First-principles data

DFT-r2SCAN predicts that the (001) surface of Ti3Ta2MoB4 (space group Amm2) (remark: on the first side of (001), with the saddle 1.42 eV below the gas) has a barrier to splitting gaseous H2O in r2SCAN of 0.00 eV.
the study of a molecule's splitting in DFT (r2SCAN, on a path from the gas that only a learned potential relaxed) gives the (110) tetragonal Cr₂NbO₆ surface (space group P4₂/mnm, #136) (remark: on (110)) a barrier to splitting gaseous H2O in r2SCAN of 0.00 eV.